DFT-HSE06 run on cubic CuPdAs [#216] finished: cell volume V (Z = 4) = 194.4 Å³, volume per atom = 16.20 Å³
DFT-r2SCAN run on NaAg2BiBr3Cl3 [P1] finished: cell volume V = 282.4 Å³, number of formula units Z = 1
DFT-r2SCAN run on MoRuSi [Pnma] finished: cell volume V (12 atoms) = 167.2 Å³
vdW-DF run on hexagonal NiHI [#194] finished: cell volume V (Z = 2) = 117.6 Å³
DFT-PBEsol run on LiCaNb2O6 [R3] finished: cell volume V (hexagonal axes) = 350.7 Å³, number of atoms in the cell = 30, volume per atom = 11.69 Å³
DFT-r2SCAN run on monoclinic Ni3CoO6 [#7] finished: cell volume V (20 atoms) = 176.0 Å³
DFT-PBEsol run on PbSnSSe [R3m] finished: cell volume V (hexagonal axes) = 402.0 Å³, number of atoms in the cell = 12
DFT-PBEsol run on tetragonal HfAlPd6 [#123] finished: cell volume V = 238.2 Å³, number of atoms in the cell = 16
DFT-PBEsol run on TaRu2Al2 [I4/mmm] finished: cell volume V (10 atoms) = 143.0 Å³, volume per atom = 14.30 Å³
DFT-PBEsol run on monoclinic Nb3V2Te4 [#12] finished: cell volume V (Z = 2) = 363.1 Å³, volume per atom = 20.17 Å³
r²SCAN+D3(BJ) run on TaV3S4Se4 [P3m1] (remark: doubtful) finished: cell volume V = 233.1 Å³, number of atoms in the cell = 12
DFT-r2SCAN run on La4N2S3 [Pnnm] finished: cell volume V (18 atoms) = 430.2 Å³
r²SCAN+rVV10 run on cubic CrFe4Pt [#216] finished: cell volume V = 314.1 Å³, number of atoms in the cell = 24
r²SCAN+U run on orthorhombic Ba2MnSiO6 [#26] finished: cell volume V = 305.6 Å³, number of atoms in the cell = 20
Tersoff (force field) run on orthorhombic SiGe [#51] finished: cell volume V = 85.10 Å³, number of atoms in the cell = 4
DFT-r2SCAN run on triclinic Ni10SeS7 [#1] finished: cell volume V = 246.7 Å³, number of formula units Z = 1, volume per atom = 13.71 Å³
DFT-r2SCAN run on CaNiCu2Ga4 [R-3m] finished: cell volume V (hexagonal axes, 24 atoms) = 391.2 Å³
DFT-r2SCAN run on YIG (YIG) finished: cell volume V = 1885 Å³, number of formula units Z = 8
PET-OMAD-S (machine-learned potential) run on rhombohedral InAlN2 [#160] finished: cell volume V (hexagonal axes, 12 atoms) = 154.9 Å³, volume per atom = 12.91 Å³
DFT-PBEsol run on hexagonal niobium mononitride [#186] finished: cell volume V = 51.45 Å³, number of formula units Z = 2
DFT-r2SCAN run on monoclinic La4Si7 [#12] finished: cell volume V = 1026 Å³, number of formula units Z = 4
DFT-r2SCAN run on orthorhombic CoFeBO4 [#62] finished: cell volume V (Z = 4) = 253.7 Å³
DFT-r2SCAN run on orthorhombic ScRu2B3 [#63] finished: cell volume V = 252.7 Å³, number of atoms in the cell = 24
DFT (LDA) run on HfTi3Si4 [Pm] finished: cell volume V = 118.4 Å³, number of formula units Z = 1
r²SCAN+rVV10 run on tetragonal SrPb4Se5 [#139] finished: cell volume V (Z = 2) = 585.6 Å³
optB88-vdW run on rhombohedral NbSbF [#160] finished: cell volume V (hexagonal axes, 9 atoms) = 177.1 Å³
DFT-PBEsol run on orthorhombic Ru2PtGa3 [#65] finished: cell volume V (12 atoms) = 164.2 Å³
PET-MAD-S 1.6 (machine-learned potential) run on trigonal Zr3WIn2C2 [#156] finished: cell volume V = 138.3 Å³, number of atoms in the cell = 8
r²SCAN+D3(BJ) run on triclinic Cu2TeI3Br3 [#1] finished: cell volume V = 286.1 Å³, number of formula units Z = 1
DFT-HSE06 run on tetragonal ZnPtO2 [#115] finished: cell volume V (8 atoms) = 98.88 Å³
SevenNet-0 (machine-learned potential) run on tetragonal Ni2AuCuN [#123] finished: cell volume V (Z = 1) = 58.12 Å³, volume per atom = 11.62 Å³
DFT-PBE run on monoclinic Rb6Cu2F9 [#8] finished: cell volume V = 750.7 Å³, number of formula units Z = 2